Calculated properties

When AlGaP2 (space group #31) is calculated with PBEsol+D3, the unit cell volume is 162.3 Å³, the number of formula units Z is 2 and the volume per atom is 20.28 Å³.
When Ti2V10Cr3Mo (space group Pmmm) is calculated with PET-OMat-S (machine-learned potential), the unit cell volume is 216.6 Å³ and the number of formula units Z is 1.
We ran LDA on Ba2NCl (space group #166) and found that its cell volume V (hexagonal axes, Z = 3) is 310.0 Å³ and its volume per atom is 25.83 Å³.
We ran LDA on RuWO5 (space group I4mm) (remark: doubtful) and found that its unit cell volume is 231.4 Å³ and its number of formula units Z is 2.
We ran EAM (force field) on NiPt2Co (space group #156) and found that its conventional cell volume (4 atoms) is 51.84 Å³.
We ran GGA-PBEsol on Tl2CsRbBrCl3 (space group #6) and found that its unit cell volume is 287.3 Å³ and its number of formula units Z is 1.
We ran Stillinger-Weber (force field) on CdZnSSe (space group P3m1) and found that its cell volume (4 atoms) is 95.28 Å³.
We ran MACE-MPA-0 (machine-learned potential) on Cu7W (space group #225) and found that its volume of the conventional unit cell is 403.6 Å³, its number of atoms in the cell is 32 and its volume per atom is 12.61 Å³.
When Mo4Ru (space group #139) is calculated with GGA-PBE, the cell volume (10 atoms) is 156.6 Å³.
When Au3PdSr2Ba2 (space group #25) is calculated with r²SCAN, the unit cell volume is 248.1 Å³ and the number of atoms in the cell is 8.
We ran r²SCAN on TiMnRhPb (space group F-43m) and found that its unit cell volume is 246.3 Å³ and its number of atoms in the cell is 16.
When C4H6N4O3S2 (space group #2) is calculated with r2SCAN+D3(BJ)-ATM, the volume of the unit cell (38 atoms) is 402.2 Å³.
When LuYLi6As4 (space group #12) is calculated with Hartree-Fock, the unit cell volume is 450.2 Å³ and the number of atoms in the cell is 24.
We ran r²SCAN on PdMg2B2 (space group #187) and found that its unit-cell volume (Z = 1) is 61.50 Å³.
We ran r2SCAN+rVV10 on germanium(II) iodide (space group #166) and found that its unit cell volume (hexagonal axes) is 321.5 Å³ and its number of formula units Z is 3.
We ran r2SCANh on Cs3Lu2Ge3TaTeO16 (space group #8) and found that its unit cell volume is 1109 Å³ and its number of formula units Z is 2.
When Mo3NbSe6Te2 (space group #156) is calculated with r2SCAN+D3(BJ), the cell volume is 264.0 Å³ and the number of formula units Z is 1.
When Heusler TiCo2Si is calculated with BLYP, the volume of the conventional unit cell (Z = 4) is 197.6 Å³ and the volume per atom is 12.35 Å³.
When Pd3K6Br4Cl8 (space group #38) is calculated with r2SCAN+rVV10, the volume of the unit cell (Z = 2) is 1232 Å³ and the volume per atom is 29.34 Å³.
When barium copper tin selenide (space group #40) is calculated with r2SCAN+rVV10, the conventional cell volume is 835.5 Å³ and the number of atoms in the cell is 32.
We ran r²SCAN on Ta3Ga (space group Cmcm) and found that its unit cell volume (16 atoms) is 273.6 Å³ and its volume per atom is 17.10 Å³.
When BaSeBr (space group #71) is calculated with PET-OMAD-S (machine-learned potential), the volume of the unit cell (Z = 4) is 423.5 Å³.
We ran r²SCAN on Sn3BrF5 (space group #14) and found that its unit-cell volume (36 atoms) is 703.8 Å³.
When Ti2CoY2N5 (space group #71) is calculated with r²SCAN, the unit cell volume (20 atoms) is 237.2 Å³.
We ran r²SCAN on scandium orthoaluminate perovskite and found that its conventional cell volume is 185.6 Å³ and its number of atoms in the cell is 20.
When Sc8Co7Rh (space group Pm-3m) is calculated with LDA, the unit-cell volume (Z = 1) is 226.9 Å³.
We ran LDA on Ge2InSbS5 (space group #160) and found that its unit-cell volume (hexagonal axes) is 564.3 Å³ and its number of atoms in the cell is 27.
We ran HSE on ZnInTlMgF6 (space group #216) and found that its volume of the conventional unit cell is 563.7 Å³ and its number of formula units Z is 4.
When Ru2CoAl4 (space group R-3m) is calculated with HSE, the unit-cell volume (hexagonal axes) is 293.3 Å³ and the number of formula units Z is 3.
When ZnHgCd2S4 (space group #8) is calculated with GGA-PBEsol, the unit cell volume is 700.2 Å³ and the number of formula units Z is 4.
We ran BEEF-vdW on Cd3SnSSe3 (space group #42) and found that its unit cell volume is 787.5 Å³ and its number of atoms in the cell is 32.
When Au2Ta (space group #191) is calculated with r2SCAN+rVV10, the volume of the unit cell (Z = 1) is 50.73 Å³.